First-principles data

According to DFT-r2SCAN, SrCuAuP in No. 129 has a volume of 20.6 Å³/atom.
According to SG4, Au4InSi(100) in No. 2 (slab thickness = 4.5 Å) (remark: doubtful: it includes the strain energy of another functional's geometry) has a surface energy of 0.84 J/m2.
At the DFT-r2SCAN level, Ba2PdH4 in No. 62 shows a volume of 16.9 Å³/atom.
At the DFT-r2SCAN level, Mg4Pd5Pt4 in No. 87 shows an interband ε2 (3 eV) of 11 and an interband ε2 (5 eV) of 5.5.
At the AM05 level, ε-W2C shows a density of states within about 0.2 eV of the Fermi level of 0.559 states/eV per atom.
According to r²SCAN+rVV10, Cs3As2Cl9 in No. 164 (T = 300 K) has a lattice thermal conductivity (a) of 0.53 W/(m K), a lattice thermal conductivity (b) of 0.53 W/(m K) and a lattice thermal conductivity (c) of 0.49 W/(m K).
According to r²SCAN+U, CuPdRh2O6 in No. 65 has a site moments (Cu) of 0.67 μB, a site moments (Pd) of 0.11 μB and a site moments (Rh) of 0.36 μB.
According to DFT-r2SCAN, ErPtZn(001) in No. 62 (terminated by Er over Pt) has a surface energy of 1.55 J/m2.
According to r²SCAN+rVV10, Rb2KGdI6 in C2 has an energy above hull of 57 meV/atom, a cohesive energy of 3.19 eV/atom, a density of 3.86 g/cm³ and a formation energy with spin-orbit coupling of -1.619 eV/atom.
At the DFT-r2SCAN level, Nb3Au2 in No. 139 (T = 600 K) (remark: metallic, and in good metals electrons carry most of the heat; by r2SCAN, their part is 26 W/(m K) at 300 K; the lattice part leaves out scattering by electrons, so may be too high) shows a lattice thermal conductivity of 2.9 W/(m K), an isotopically pure lattice thermal conductivity of 2.9 W/(m K), a lattice thermal conductivity in 100 nm grains of 2.1 W/(m K), a lattice thermal diffusivity of 1.2 mm²/s, an isochoric heat capacity of 2.32 MJ/(m³ K) and a heat capacity weighted anharmonic linewidth percent of frequency of 2.0.
At the HSE06+D3(BJ) level, a neutral missing niobium atom in NbWS4 in No. 1 (36-atom supercell) shows a density of states within about 0.4 eV of the Fermi level of 0.380 states/eV per atom.
At the MS2 level, Cs3Sb2Br9 in P-3m1 shows a formation energy of -1.25 eV/atom.
According to DFT-r2SCAN, Sc6NiRu5 in No. 71 has a resistivity times mean free path along worst axis of 11.1 ×10⁻¹⁶ Ω m².
At the DFT-r2SCAN level, Pd12PtCu3 in P4/mmm shows a volume of 14.4 Å³/atom.
According to GFN1-xTB (tight binding), SiGe7 in P3m1 has a volume of 24.0 Å³/atom.
At the DFT-r2SCAN level, Cu13Ge2(100) in No. 12 shows a work function of 4.57 eV.
At the DFT-r2SCAN level, GaAlNSb in No. 115 shows a volume of 18.5 Å³/atom.
According to DFT-HSE06, Mo5Ru3 in No. 65 has a formation energy of 0.19 eV/atom.
According to r²SCAN+rVV10, WTe3O12 in No. 2 has a volume of 11.6 Å³/atom.
At the DFT-r2SCAN level, Fr3EuF6 in No. 166 shows a sizes of spin moments (with spin-orbit coupling, Eu) of 5.85 μB and a net spin moment (with spin-orbit coupling) of 5.97 μB per formula unit.
According to PET-MAD-S 1.6 (machine-learned potential), a neutral Mg-on-Ir antisite (site 2 of 2) in Mg3Ir2ZnSi2 in P3m1 (32-atom cell, from the pure elements) has a formation energy of 3.55 eV.
According to PBEsol+DMFT, NbSnPtS6 in No. 156 has a largest lasting moment of a d shell in the paramagnet of 0.238 μB, a largest instantaneous moment of a d shell of 1.683 μB and a mass enhancement of the quasiparticles of 1.174.
At the DFT-r2SCAN level, La3Cu2Al4 in C2/m shows a permittivity at 633 nm (ε1) of -4.0 and a permittivity at 633 nm (ε2) of 20.
According to DFT (LDA), Cd3Sn in No. 221 has a volume of 21.9 Å³/atom.